DFT results

tetragonal BaPdAgSn2 intermetallic (I-4m2, #119), Mössbauer signal from 119Sn nuclei by r²SCAN => Sn isomer shift δ (vs. CaSnO3 or SnO2) 1.98 mm/s, Sn quadrupole splitting -0.88 mm/s, zz component of the Sn electric-field-gradient tensor in its principal axis system 10.6 ×10²¹ V/m², EFG asymmetry (Sn) 0.06
Na2GeIr2S6 (C2/m) by r²SCAN => ΔE(VB1–VB2) 0.00 eV
monoclinic MnAuSe4 (manganese gold selenide) (P2/m, #10), ↑↑↓ spin order by HSE => theoretical electronic band gap 0.00 eV
trigonal BaLuO6I (P312, #149) by r²SCAN (remark: doubtful) => reciprocal of the direction-averaged inverse hole effective mass 4.854 m₀
BaV2F6 (P-31m) by r²SCAN+D3(BJ)-ATM (remark: not the ground state) => enthalpy of formation -3.39 eV atom⁻¹
CsMnTiOF5 (Imma) by r²SCAN+U => electron band mass 1.90 m₀
monoclinic AgZn2F5 (silver zinc fluoride) (C2/m, #12) by r²SCAN => mean atomic volume 13.2 Å^3/atom
monoclinic Ho5YN6 (holmium yttrium nitride) (C2/m, #12) by r²SCAN => electron band mass 0.20 m₀
orthorhombic SrTaO3 (strontium tantalum oxide) (Pnma, #62), at T = 600 K by r²SCAN => median heat-carrier MFP 1.9 nm, thermal-conductivity-weighted median phonon group velocity 2.6 km s⁻¹, median τ of heat-carrying phonons 0.87 ps
monoclinic LaY3Mg intermetallic (C2/m, #12) by r²SCAN => number of interstitial electrons per formula unit 0.03
SrIr3B2 (P6/mmm) by r²SCAN => mean imaginary part of the interband dielectric function from 800 to 2500 nm 20
orthorhombic Sr3ZnO4 (strontium zinc oxide) (Cmmm, #65) by HSE => high-frequency relative permittivity 3.74, real part of the refractive index 1.93, birefringence 0.041, reflectance R (hν < E_g) 0.101, electronic polarizability α_e 14.2 Å³ per formula unit
trigonal HfZr2S3Se3 (P3m1, #156) by MACE-MPA-0+D3(BJ) (machine-learned potential) => lowest Γ-point phonon frequency excluding acoustic modes (imaginary reported as negative) 15.54 cm-1
rhombohedral EuGa2Sb2O7 (R32, #155) by r²SCAN => Ga 4p orbital occupancy per atom 0.8, Ga 4p-band center vs. VBM (occupied states) -7.02 eV, Sb 5s orbital occupancy per atom 1.4, Sb 5s-band center vs. VBM (occupied states) -9.36 eV, Sb 5p orbital occupancy per atom 1.6, Sb 5p-band center vs. VBM (occupied states) -6.46 eV
monoclinic lanthanum diphosphide (Cc, #9), electron carriers by r²SCAN+SOC (remark: The undoped crystal's own electrons and holes change the coefficient by 10 μV/K or more up to 10¹⁸ per cm³ at 900 K, and the second set's often at heavier doping and lower temperature too. Those values hang on the gap, and on giving electrons and holes the same relaxation time. r2SCAN usually makes a gap too narrow. HSE06 gives these bands a gap of 1.02 eV) => thermoelectric power (TEP) at room temperature with doping of 1e+18 per cubic centimetre -439 uV/K, thermoelectric power (TEP) at room temperature with doping of 1e+19 per cubic centimetre -245 uV/K, thermoelectric power (TEP) at room temperature with doping of 1e+20 per cubic centimetre -86 uV/K, thermoelectric power (TEP) at room temperature with doping of 1e+21 per cubic centimetre -36 uV/K
Hf3Sn2CN (P21/m) by r²SCAN => enthalpy of formation -0.93 eV atom⁻¹
monoclinic NaHgAlCl6 (sodium mercury aluminum chloride) (C2, #5) by r²SCAN+rVV10 => mean atomic volume 28.6 Å^3/atom
L11 PtCu (R-3m), -1% uniaxial strain along [11-20] by LDA => mean atomic volume 13.1 Å^3/atom
Li6H2ClF3 (Cm) by HSE => θ_D from the mean sound velocity 525.5 K
K5InBr6 (C2/m) by HSE => theoretical electronic band gap 4.30 eV
Ba3WO6 (C2/m), holes by r²SCAN+SOC => peak relaxation-time-normalized power factor at room temperature 6.1 ×10¹⁰ W/(m K² s), peak relaxation-time-normalized power factor at 600 K 17 ×10¹⁰ W/(m K² s), peak relaxation-time-normalized power factor at 900 K 24 ×10¹⁰ W/(m K² s)
Pr3NbO7 (Cmcm), (001) surface, ending in Pr2O3 over 2 O, from the bulk band edges by HSE (remark: 4f levels left out) => E_vac − E_VBM 5.16 eV
trigonal TlYGeCl6 (P312, #149) by r²SCAN+rVV10 => electron DOS effective mass 5.1 m₀, conduction band effective density of states N_c at room temperature 2.9e+20 per cm³, gap to the next-higher conduction band 0.10 eV, hole mass 2.0 m₀, DOS effective mass m*_DOS (holes) 1.9 m₀, effective valence band density of states (300 K) 6.6e+19 per cm³
LaPO4(001) (monazite structure)–Ga(010) interface by r²SCAN+rVV10 with HSE06 band edges => n-type Schottky barrier 3.18 eV
trigonal Rb3TlAu6Se5 (rubidium thallium gold selenide) (P31m, #157) by r²SCAN+rVV10 => mean Bader atomic volume of rubidium 27.2 Å³, mean Bader atomic volume of thallium 36.6 Å³, mean Bader atomic volume of gold 30.7 Å³, mean Bader atomic volume of selenium 30.2 Å³
hexagonal cadmium oxide (P63/mmc, #194) by r²SCAN shifted to the HSE06 gap => refractive index in the long-wavelength limit 2.22, high-frequency relative permittivity 4.95, n(589 nm) 2.27, long-wavelength Δn 0.032, birefringence Δn at 589 nm 0.263, photon energy hν at the 1 per micron onset of direct absorption 1.39 eV; vs experimental value: CdO (Fm-3m): refractive index = 2.49 (at 670.8 nm, 298 K), electronic permittivity = 5.4
tetragonal Ti5Si2As (I4/mcm, #140) by r²SCAN => L* value 75, a* coordinate in CIELAB color space -2, b* value 4, CIELAB chroma C* 4
CaMgAu (P-62m) by r²SCAN => ρλ figure of merit along the worst transport axis 18.2 ×10⁻¹⁶ Ω m²
SrZn2GaSn (I4mm) by r²SCAN => Zn 3d orbital occupancy per atom 10, mean energy of the filled zinc 3d states measured from the Fermi level -7.59 eV, Ga 4s orbital occupancy per atom 1.5, mean energy of the filled gallium 4s states measured from the Fermi level -6.59 eV, Ga 4p orbital occupancy per atom 3.2, mean energy of the filled gallium 4p states measured from the Fermi level -2.63 eV
monoclinic Mg2S3O (P21, #4) by GGA-PBEsol => longitudinal sound speed in the polycrystalline material 6.437 km s⁻¹, transverse wave speed c_T in a polycrystalline solid 3.411 km s⁻¹, θ_D from the mean sound velocity 449.3 K
PbTiO3(100) [Pm-3m] with a Gd3BiO3(100) [C2/m] overlayer by r²SCAN+rVV10 => work of interfacial separation 1.72 J m⁻², closest atomic contact across the interface 1.89 Å, interface dipole -0.533 eV
LaRhAs (I41md), -2.25% biaxial strain in the (001) plane by HSE => theoretical electronic band gap 0.00 eV